First-principles data

Gd₂Ti₄O₁₁ (space group C2/c), (100) slab, top layer O, then Gd by r2SCAN -> height of occupied surface states above the valence-band maximum (VBM) 0.34 eV, mean in-plane tensile surface stress -0.5 N/m
La₃InO₆ (space group Cmc2₁), (010) slab, top layer 2 O, then O and In by r2SCAN -> height of occupied surface states above the valence-band maximum (VBM) 0.46 eV, mean in-plane tensile surface stress 1.4 N/m
In₆MoO₁₂ (space group R-3), (0001) slab, top layer 3 O, then 3 O and 3 In by r2SCAN -> height of occupied surface states above the valence-band maximum (VBM) 0.13 eV, energy separation of unfilled surface states below the conduction-band bottom 0.18 eV, mean in-plane tensile surface stress 2.8 N/m
orthorhombic Y2W3O12 (space group Pbcn), (100) surface, ending in O over O and WO by r2SCAN -> height of occupied surface states above the valence-band maximum (VBM) 0.48 eV, mean in-plane tensile surface stress 0.6 N/m
Al₂(SeO₄)₃ (space group R-3), (0001) slab, top layer Al, then 3 O and 3 O by r2SCAN -> height of occupied surface states above the valence-band maximum (VBM) 0.46 eV, mean in-plane tensile surface stress -0.8 N/m
TlScMo₂O₈ (space group P-3m1), (10-12) slab, top layer O, then O by r2SCAN -> height of occupied surface states above the valence-band maximum (VBM) 0.13 eV, mean in-plane tensile surface stress 0.3 N/m
InGeS₃ (space group P-31m), (2-1-15) slab, top layer 0.5 S (out of InGeS₃), then Ge₀.₅S₁.₅ (out of InGeS₃), InGe₀.₅S₁.₅ (out of InGeS₃), InGeS₂.₅ (out of InGeS₃) and InGeS₃ by r2SCAN+rVV10 -> height of occupied surface states above the valence-band maximum (VBM) 0.81 eV, mean in-plane tensile surface stress 0.2 N/m
Be₂(BO₃)F (space group R-3c), (10-110) slab, top layer half a layer of F, then O by r2SCAN -> height of occupied surface states above the valence-band maximum (VBM) 1.87 eV, energy separation of unfilled surface states below the conduction-band bottom 0.18 eV, mean in-plane tensile surface stress -0.4 N/m
CuInGa4Se8 (space group P-42m), (101) surface, ending in Se over Se and Ga by r2SCAN+rVV10 -> height of occupied surface states above the valence-band maximum (VBM) 0.14 eV, mean in-plane tensile surface stress 0.3 N/m
CsBrF (space group I4/mmm), (101) slab, top layer Cs, then F by r2SCAN+rVV10 -> height of occupied surface states above the valence-band maximum (VBM) 0.28 eV, mean in-plane tensile surface stress 0.0 N/m
LaBN₂ (space group P-1), (1-10) slab, top layer half a layer of N, then B by r2SCAN -> height of occupied surface states above the valence-band maximum (VBM) 0.43 eV, energy separation of unfilled surface states below the conduction-band bottom 0.51 eV, mean in-plane tensile surface stress -0.1 N/m
Cs₂Au₂SnS₄ (space group Fddd), (010) slab, top layer 2 S, then Cs₂Au₂Sn by r2SCAN+rVV10 -> height of occupied surface states above the valence-band maximum (VBM) 0.35 eV, mean in-plane tensile surface stress -0.1 N/m